At the DFT-PBEsol level, monoclinic CN3Zr4 in Pm shows a unit-cell volume (Z = 1) of 108.4 Å³ and a volume per atom of 13.56 Å³. According to r2SCAN+D4, orthorhombic S2Si in C222_1 has a unit-cell volume (24 atoms) of 563.6 Å³. According to optB88-vdW, monoclinic ordered MgS0.25Te0.75 in Cm has a unit-cell volume (16 atoms) of 499.3 Å³. At the DFT-r2SCAN level, hexagonal CCsNpO5 in P6_3/mmc shows a unit-cell volume (Z = 2) of 276.8 Å³. According to DFT-r2SCAN, monoclinic C3Sc6Se2 in C2/m has a unit-cell volume of 379.7 Å³ and a number of atoms in the cell of 22. At the DFT-PBEsol level, rhombohedral ordered SnS0.5Se0.5 in R-3m shows a unit-cell volume (hexagonal axes, 12 atoms) of 299.8 Å³. At the DFT-HSE06 level, C14 HfMn2 in P63/mmc shows a unit-cell volume of 218.4 Å³ and a number of atoms in the cell of 12. According to rVV10, monoclinic ordered HfS1.5Te0.5 in C2/m has a unit-cell volume (24 atoms) of 599.5 Å³ and a volume per atom of 24.98 Å³. According to MACE-MPA-0 (machine-learned potential), tetragonal Cr8Hf2TaTi in P-4m2 has a unit-cell volume of 173.5 Å³ and a number of atoms in the cell of 12. At the r2SCAN+rVV10 level, orthorhombic Li13N3S2 in Amm2 shows a unit-cell volume (Z = 2) of 385.6 Å³ and a volume per atom of 10.71 Å³. At the SevenNet-l3i5 (machine-learned potential) level, monoclinic Ag2In2Se3Te in C2 shows a unit-cell volume (16 atoms) of 486.7 Å³. At the DFT (LDA) level, PdPt2Si3 in P4mm shows a unit-cell volume (12 atoms) of 169.0 Å³ and a volume per atom of 14.08 Å³. According to r2SCAN+U, hexagonal B2Cu3O6 in P6/m has a unit-cell volume of 190.0 Å³ and a number of formula units Z of 1. At the r2SCAN+rVV10 level, trigonal BiPd2Te3 in P-3m1 shows a unit-cell volume (Z = 2) of 301.3 Å³ and a volume per atom of 25.11 Å³. According to PET-OMat-S (machine-learned potential), rhombohedral CrNSiTi in R3m has a unit-cell volume (hexagonal axes, Z = 3) of 140.4 Å³. At the DFT-PBEsol level, monoclinic Cu5Pt4Rh in C2/m shows a unit-cell volume of 263.4 Å³ and a number of formula units Z of 2. At the DFT-r2SCAN level, monoclinic O2Zr in C2/m shows a unit-cell volume (48 atoms) of 760.8 Å³. At the DFT (LDA) level, rhombohedral Al3GaInSb5 in R3m shows a unit-cell volume (hexagonal axes, 30 atoms) of 878.7 Å³. According to DFT (LDA), wurtz-stannite AgCd2GaS4 has a unit-cell volume (Z = 2) of 352.5 Å³. According to r2SCAN+rVV10, C12H13N3O5 in P-1 has a unit-cell volume (Z = 2) of 578.2 Å³. According to r2SCAN+U, La7Mo7O30 in R-3 has a unit-cell volume (hexagonal axes, 132 atoms) of 1737 Å³. According to DFT-PBE, rhombohedral Cl6KSb in R-3 has a unit-cell volume (hexagonal axes, Z = 3) of 793.9 Å³. According to r2SCAN+D3(BJ)-ATM, tetragonal AgBiSb2Te4 in I4/mmm has a unit-cell volume of 479.8 Å³ and a number of atoms in the cell of 16. According to DFT (LDA), TaW3Mo2 in Cm has a unit-cell volume of 186.9 Å³, a number of formula units Z of 2 and a volume per atom of 15.58 Å³.